DFT results

MgHf2Ge2 (P4/mbm) (no spin) was studied in r2SCAN meta-GGA, where its incompressibility equals 114 GPa.
Within SevenNet-l3i5 (machine-learned potential), TaIrCo2 (P4/mmm, No. 123) is found to have an incompressibility of 239 GPa.